{"formula": "(100)-oriented Hg3STe2 surface", "sg": "I-4m2", "case": "d_slab = 6.7 Å", "xc": "hybrid DFT (HSE06)", "surface ionization energy [eV]": 5.42}
{"formula": "(11-1)-oriented DyTaO4 surface", "sg": "P2/c", "case": "terminated by O over 2 O, from the bulk band edges", "xc": "DFT (r2SCAN)", "remark": "4f levels left out", "surface ionization energy [eV]": 7.53}
{"formula": "SnReCl6", "sg": "P-31c", "case": "(0001) surface", "xc": "r2SCAN+rVV10", "surface ionization energy [eV]": 6.24}
{"formula": "(10-1)-oriented Cs2RbCo(CN)6 surface", "sg": "P2_1/c", "case": "terminated by N (out of CN2) over CN (out of CN2) and N, from the bulk band edges", "xc": "DFT (r2SCAN)", "surface ionization energy [eV]": 7.59}
{"formula": "(001)-oriented SrCaCrF7 surface", "sg": "Pnma", "case": "terminated by Ca over 2 F, from the bulk band edges", "xc": "hybrid DFT (HSE06)", "surface ionization energy [eV]": 6.44}
{"formula": "(100)-oriented MgHg3Te4 surface", "sg": "P-43m", "xc": "r2SCAN+rVV10", "surface ionization energy [eV]": 5.53}
{"formula": "MgZn4Te5", "sg": "P3m1", "case": "(11-20) surface", "xc": "r2SCAN+rVV10", "surface ionization energy [eV]": 5.58}
{"formula": "(0001)-oriented BaSrFe4O8 surface", "sg": "P-31m", "case": "terminated by a half-occupied layer of BaO2 over 2 Fe, from the bulk band edges", "xc": "r2SCAN+U", "surface ionization energy [eV]": 5.34}
{"formula": "(001)-oriented C9H10AgNO3 surface", "sg": "P2_1", "case": "terminated by 2 H over O, from the bulk band edges", "xc": "hybrid DFT (HSE06)", "surface ionization energy [eV]": 5.79}
{"formula": "(011)-oriented La3Gd5O12 surface", "sg": "I2_12_12_1", "case": "terminated by GdO2 over O and 2 La, from the bulk band edges", "xc": "hybrid DFT (HSE06)", "surface ionization energy [eV]": 5.29}
{"formula": "(100)-oriented rock-salt CaPo surface", "xc": "DFT (r2SCAN)", "surface ionization energy [eV]": 4.67}
{"formula": "(11-20)-oriented InGaS3 surface", "sg": "P6_1", "xc": "r2SCAN+rVV10", "surface ionization energy [eV]": 6.42}
{"formula": "(011)-oriented BaY2NiO5 surface", "sg": "Immm", "case": "terminated by a half-occupied layer of Ba over O, from the bulk band edges", "xc": "r2SCAN+U", "surface ionization energy [eV]": 3.00}
{"formula": "(100)-oriented Ir4Ge5 surface", "sg": "P-4c2", "case": "terminated by Ge over Ge and 4 Ir, from the bulk band edges", "xc": "hybrid DFT (HSE06)", "surface ionization energy [eV]": 4.51}
{"formula": "Sr2MgBi2", "sg": "Cmc21", "case": "(130) surface", "xc": "r2SCAN+rVV10", "surface ionization energy [eV]": 3.35}
{"formula": "(010)-oriented brannerite-type CuV2O6 surface", "sg": "C2/m", "case": "terminated by CuV2O6 over CuV2O6, from the bulk band edges", "xc": "DFT (r2SCAN)", "surface ionization energy [eV]": 7.12}